[r2SCAN+rVV10] In2Bi2Se5 (P3m1, trigonal): volume of the unit cell = 264.1 Å³, number of formula units Z = 1, volume per atom = 29.34 Å³